| Formula | Symmetry | System | Method | Remark | Result |
|---|---|---|---|---|---|
| C12H16Cl2O3S | P-1, no. 2 | - | r²SCAN+rVV10 shifted to the HSE06 gap | - | refractive index at long wavelengths 1.70; electronic permittivity 2.88; refractive index at 589 nm 1.72; birefringence at long wavelengths 0.207; birefringence at 589 nm 0.232; Abbe number 34 |
| Na0.5Ag0.5Ta0.75Sb0.25O3/KTaO3 on KTaO3(001) | - | - | a dielectric-dependent hybrid + spin-orbit coupling | - | hole barrier from the first layer into the second 0.454 eV; calculated first layer's gap 3.634 eV; calculated second layer's gap 3.775 eV |
| Nb6InSb | Pm-3 | - | DFT-r2SCAN | the magnetic order is undecided | largest atomic moment 0.05 μB; magnetisation 0.05 T; size of the spin polarisation at Fermi level 4 %; lead of parallel spins over the best other order 1 meV per magnetic atom |
| La5Pd2Ge2 | Cmce, no. 64 | - | DFT-r2SCAN | - | states at the Fermi level 0.87 per eV per atom |
| Ta3Al2N | P4_132, no. 213 | - | DFT-r2SCAN | - | states at the Fermi level per eV per atom of its element (Ta 5d) 0.41; states at the Fermi level per eV per atom of its element (Al 3p) 0.075; states at the Fermi level per eV per atom of its element (N 2p) 0.048 |
| rock-salt InN | Fm-3m, no. 225 | -2.4% biaxial strain in the (001) plane, other dimensions held | WC | - | lowest optical phonon at the zone centre (negative if imaginary) 260.2 cm⁻¹ |
| ScMgAl | P6_3/mmc, no. 194 | - | DFT-r2SCAN | - | bulk modulus 67 GPa |
| CuAl3As2Se2 | P-4m2, no. 115 | point defect Va_As | DFT-HSE06 | further charges may be stable | transition level above valence band (+1/-1) 0.84 eV; transition level below conduction band (+1/-1) 1.19 eV; transition level above valence band (-1/-2) 1.97 eV; transition level below conduction band (-1/-2) 0.06 eV; transition level above valence band (-2/-3) 2.02 eV; transition level below conduction band (-2/-3) 0.01 eV |
| Mg6Sn2Si | Immm, no. 71 | - | DFT-r2SCAN | - | volume 24.2 Å³ per atom |
| Ca2AlRuO6 | C2/m, no. 12 | - | DFT-r2SCAN | - | electron effective mass 11.00 electron masses |
| I4/mmm Ba2ZrS4(001) on R-3m KPrS2(0001) | - | - | r²SCAN+rVV10 with HSE06 band edges | 4f levels left out | valence offset (film less substrate) -1.25 eV; conduction offset (film less substrate) -2.97 eV |
| PdAl3F12 | P-1 | - | DFT-r2SCAN | the magnetic order is undecided | largest atomic moment 0.65 μB; magnetisation 0.07 T; lead of parallel spins over the best other order 0.0 meV per magnetic atom |
| AgCd2InS4 | I-42m | (001) surface, ending in half a plane of Cd over 2 S | r²SCAN+rVV10 | - | surface energy 0.69 J/m² |
| BiCdS2Br | C2/m, no. 12 | - | r²SCAN + spin-orbit coupling | - | undoped Seebeck coefficient with scattering by density of states (900 K) -566 μV/K |
| Ga4AlP3As2 | Imm2, no. 44 | - | DFT-PBEsol | - | bulk modulus 79 GPa |
| YAuIn2 | Cmcm, no. 63 | - | DFT-r2SCAN | - | interband ε2 (0.5 eV) 25; interband ε2 (0.75 eV) 22; interband ε2 (1 eV) 32; interband ε2 (1.25 eV) 34; interband ε2 (1.5 eV) 31; interband ε2 (2 eV) 27 |